With r²SCAN+U+rVV10, we obtain for Cu₂SrCsCl₆ [P-1] a magnetic polarization J of 0.044 T.